According to a learned potential, harmonic, on a structure that the potential relaxed and DFT didn't, YIr₂Ga₂ (P4/nmm) has a MLIP ratio of the top to the bottom of the first phonon gap (1 if gapless) of 1.08, a MLIP zero-point energy E_ZPE of 27.1 meV atom⁻¹ and a harmonic lattice entropy at 298 K from ML force field phonons of 193.5 J/(mol K).
According to DFT (r2SCAN), Ca2ScS3 (P-3m1) has a ΔE_hull of 42 meV atom⁻¹, an atomisation energy per atom of 5.15 eV atom⁻¹, a DOS(E_F) of 0.28 per eV per atom, a γ_bare of 3.96 mJ/(mol K²) and a crystallographic density D_x of 2.93 g/cc.
At the PBEsol+DMFT level, V₂InN (P6₃/mmc) (at the lattice parameters of Ti₂InN) shows an electronic specific-heat coefficient γ of 13.804 mJ/(mol K²).
According to DFT (r2SCAN), Ti3Pd4P4 (Pm) has a ΔE_hull of 25 meV atom⁻¹, an atomisation energy per atom of 4.91 eV atom⁻¹, a DOS(E_F) of 0.19 per eV per atom, a γ_bare of 4.8 mJ/(mol K²) and a crystallographic density D_x of 6.84 g/cc.